Simulation summary

[r²SCAN] cubic AlTiZr₂ (Fm3̄m, no. 225): mean Bader basin volume (Zr) = 19.5 Å³, mean Bader basin volume (Ti) = 17.2 Å³, mean Bader basin volume (Al) = 24.3 Å³
[r²SCAN] NpNi4Hg (F-43m): mean Bader basin volume (Np) = 18.0 Å³, mean Bader basin volume (Ni) = 12.3 Å³, mean Bader basin volume (Hg) = 18.7 Å³